Simulation summary

DFT-r2SCAN predicts that ZnGa2Sn2 (space group P4/mbm) has a unit cell volume of 225.8 Å³, a number of formula units Z of 2 and a volume per atom of 22.58 Å³.
DFT (LDA) predicts that Ga3PAsSb (space group P3m1, no. 156) has a volume of the unit cell of 138.6 Å³ and a number of formula units Z of 1.
DFT-PBEsol gives Cr3GeN (space group P-42_1m, no. 113) a unit cell volume of 108.1 Å³ and a number of formula units Z of 2.
r²SCAN+rVV10 predicts that Mg2Sc7InTiTe14Se2 (space group R3m, no. 160) has a unit cell volume (hexagonal axes, Z = 3) of 2478 Å³.
r²SCAN+rVV10 predicts that SiO2 (space group P-3m1) has a volume of the unit cell (3 atoms) of 28.04 Å³.
DFT-PBEsol gives Sr2IrPtSi2 (space group P-4m2, no. 115) a cell volume V of 137.1 Å³ and a number of atoms in the cell of 6.
DFT-PBEsol gives PbAl2ZrO6 (space group R32, no. 155) a conventional cell volume (hexagonal axes) of 313.0 Å³, a number of formula units Z of 3 and a volume per atom of 10.43 Å³.
PET-OMAD-S (machine-learned potential) gives Ga2Se2Te (space group I41md) a unit-cell volume of 563.1 Å³ and a number of formula units Z of 4.
DFT-r2SCAN gives TiCoGa (space group P-62m, no. 189) a unit cell volume of 121.0 Å³ and a number of formula units Z of 3.
DFT-PBEsol gives Al2PSb (space group R-3m, no. 166) a cell volume (hexagonal axes) of 234.8 Å³ and a number of formula units Z of 3.
DFT-r2SCAN gives Ba3AlO4F (space group I4/mcm, no. 140) a cell volume of 600.9 Å³, a number of atoms in the cell of 36 and a volume per atom of 16.69 Å³.
optB86b-vdW gives SrZn2AlSi (space group Imm2, no. 44) a unit cell volume of 195.7 Å³ and a number of atoms in the cell of 10.
HISS predicts that ordered CuHgScTe0.5S2.5 (space group P1, no. 1) has a volume of the unit cell (12 atoms) of 286.8 Å³ and a volume per atom of 23.90 Å³.
DFT-r2SCAN gives Ti5Pd6Zn (space group Immm, no. 71) a unit cell volume of 364.3 Å³ and a number of formula units Z of 2.
DFT-PBEsol predicts that ordered Hf0.25Zr0.5Ti0.25N (space group C2/m, no. 12) has a unit cell volume of 177.7 Å³ and a number of atoms in the cell of 16.
TPSS predicts that K2NbRuO6 (space group Fm-3m, no. 225) has a volume of the unit cell of 496.1 Å³, a number of formula units Z of 4 and a volume per atom of 12.40 Å³.
r²SCAN+D3(BJ) gives phosphorus(III) iodide (space group R-3, no. 148) a conventional cell volume (hexagonal axes) of 948.1 Å³ and a number of formula units Z of 6.
DFT-HSE06 predicts that Ti2MnRh2CuGa2 (space group P-4m2, no. 115) has a volume of the conventional unit cell (Z = 1) of 107.6 Å³.
vdW-DF-C09 predicts that ZrTi2Cu (space group P4/mmm, no. 123) has a cell volume V (4 atoms) of 66.36 Å³.
r²SCAN+rVV10 predicts that GeSiC2 (space group P-4m2) has a unit cell volume of 44.20 Å³, a number of formula units Z of 1 and a volume per atom of 11.05 Å³.
r²SCAN+U predicts that vanadium(II) oxide (space group Cmcm, no. 63) has a volume of the conventional unit cell (8 atoms) of 79.84 Å³ and a volume per atom of 9.980 Å³.
DFT-PBE gives Mg2ZnO3 (space group Immm, no. 71) a unit cell volume (Z = 2) of 117.5 Å³.
DFT-r2SCAN gives Th(SeO3)2 (space group P21/c) a unit cell volume of 559.8 Å³ and a number of formula units Z of 4.
PBE+D3 predicts that Li3AgCl3Br (space group I4mm, no. 107) has a conventional cell volume of 308.4 Å³ and a number of formula units Z of 2.